Computed values

Sc3Ru2RhGa3 [P-62m] was studied in r2SCAN, where its ratio of absorption cross-section to particle volume for a small sphere suspended in water at wavelengths of 400 to 700 nm equals 14 μm²/μm³ and its ratio of absorption cross-section to particle volume for a small sphere suspended in water at wavelengths of 700 to 1350 nm equals 6.0 μm²/μm³.
Within r2SCAN, TiRh4Zn2Sn [P4/mmm] is found to have a ratio of absorption cross-section to particle volume for a small sphere suspended in water at wavelengths of 400 to 700 nm of 9.4 μm²/μm³ and a ratio of absorption cross-section to particle volume for a small sphere suspended in water at wavelengths of 700 to 1350 nm of 4.3 μm²/μm³.
Within r2SCAN+rVV10, Y8BTe3Se3 [R-3m] is found to have a ratio of absorption cross-section to particle volume for a small sphere suspended in water at wavelengths of 400 to 700 nm of 23 μm²/μm³ and a ratio of absorption cross-section to particle volume for a small sphere suspended in water at wavelengths of 700 to 1350 nm of 11 μm²/μm³.
Within r2SCAN, Nb3Mo4 [I4/mmm, #139] is found to have a ratio of absorption cross-section to particle volume for a small sphere suspended in water at wavelengths of 400 to 700 nm of 11 μm²/μm³ and a ratio of absorption cross-section to particle volume for a small sphere suspended in water at wavelengths of 700 to 1350 nm of 3.9 μm²/μm³.
Within r2SCAN, CaYMg2 [P4/mmm, #123] is found to have a ratio of absorption cross-section to particle volume for a small sphere suspended in water at wavelengths of 400 to 700 nm of 25 μm²/μm³ and a ratio of absorption cross-section to particle volume for a small sphere suspended in water at wavelengths of 700 to 1350 nm of 8.1 μm²/μm³.
Within r2SCAN, ThRhAl [P-62m, #189] is found to have a ratio of absorption cross-section to particle volume for a small sphere suspended in water at wavelengths of 400 to 700 nm of 15 μm²/μm³ and a ratio of absorption cross-section to particle volume for a small sphere suspended in water at wavelengths of 700 to 1350 nm of 4.9 μm²/μm³.
Hf3Mn3Ge2Si [P-62m] was studied in r2SCAN, where its ratio of absorption cross-section to particle volume for a small sphere suspended in water at wavelengths of 400 to 700 nm equals 14 μm²/μm³ and its ratio of absorption cross-section to particle volume for a small sphere suspended in water at wavelengths of 700 to 1350 nm equals 4.6 μm²/μm³.
Within r2SCAN, Sr3Pd2Sn7 [Cmmm, #65] is found to have a ratio of absorption cross-section to particle volume for a small sphere suspended in water at wavelengths of 400 to 700 nm of 20 μm²/μm³ and a ratio of absorption cross-section to particle volume for a small sphere suspended in water at wavelengths of 700 to 1350 nm of 5.3 μm²/μm³.
BaCaAu4In2 [R-3m, #166] was studied in r2SCAN, where its ratio of absorption cross-section to particle volume for a small sphere suspended in water at wavelengths of 400 to 700 nm equals 31 μm²/μm³ and its ratio of absorption cross-section to particle volume for a small sphere suspended in water at wavelengths of 700 to 1350 nm equals 4.5 μm²/μm³.
BaCa2Pd9 [R-3m, #166] was studied in r2SCAN, where its ratio of absorption cross-section to particle volume for a small sphere suspended in water at wavelengths of 400 to 700 nm equals 19 μm²/μm³ and its ratio of absorption cross-section to particle volume for a small sphere suspended in water at wavelengths of 700 to 1350 nm equals 5.5 μm²/μm³.
Within r2SCAN+rVV10, InSbTe2 [R3m, #160] is found to have a ratio of absorption cross-section to particle volume for a small sphere suspended in water at wavelengths of 400 to 700 nm of 8.4 μm²/μm³ and a ratio of absorption cross-section to particle volume for a small sphere suspended in water at wavelengths of 700 to 1350 nm of 1.7 μm²/μm³.
Within r2SCAN, NiRhZn2 [P4/mmm, #123] is found to have a ratio of absorption cross-section to particle volume for a small sphere suspended in water at wavelengths of 400 to 700 nm of 20 μm²/μm³ and a ratio of absorption cross-section to particle volume for a small sphere suspended in water at wavelengths of 700 to 1350 nm of 5.7 μm²/μm³.
Within r2SCAN, Au2CuAl [P4/mmm, #123] is found to have a ratio of absorption cross-section to particle volume for a small sphere suspended in water at wavelengths of 400 to 700 nm of 20 μm²/μm³ and a ratio of absorption cross-section to particle volume for a small sphere suspended in water at wavelengths of 700 to 1350 nm of 2.9 μm²/μm³.
Ni9RuGa2 [P4/mmm, #123] was studied in r2SCAN, where its ratio of absorption cross-section to particle volume for a small sphere suspended in water at wavelengths of 400 to 700 nm equals 14 μm²/μm³ and its ratio of absorption cross-section to particle volume for a small sphere suspended in water at wavelengths of 700 to 1350 nm equals 3.0 μm²/μm³.
MgNiRhSn [F-43m, #216] was studied in r2SCAN, where its ratio of absorption cross-section to particle volume for a small sphere suspended in water at wavelengths of 400 to 700 nm equals 21 μm²/μm³ and its ratio of absorption cross-section to particle volume for a small sphere suspended in water at wavelengths of 700 to 1350 nm equals 9.5 μm²/μm³.
Within r2SCAN, Ti8CO4 [P-4m2, #115] is found to have a ratio of absorption cross-section to particle volume for a small sphere suspended in water at wavelengths of 400 to 700 nm of 17 μm²/μm³ and a ratio of absorption cross-section to particle volume for a small sphere suspended in water at wavelengths of 700 to 1350 nm of 4.4 μm²/μm³.
Within r2SCAN, Y2Ni2Si3 [Cmcm, #63] is found to have a ratio of absorption cross-section to particle volume for a small sphere suspended in water at wavelengths of 400 to 700 nm of 14 μm²/μm³ and a ratio of absorption cross-section to particle volume for a small sphere suspended in water at wavelengths of 700 to 1350 nm of 5.2 μm²/μm³.
Within r2SCAN, Sc5Cu2Bi [I4/mcm, #140] is found to have a ratio of absorption cross-section to particle volume for a small sphere suspended in water at wavelengths of 400 to 700 nm of 19 μm²/μm³ and a ratio of absorption cross-section to particle volume for a small sphere suspended in water at wavelengths of 700 to 1350 nm of 7.2 μm²/μm³.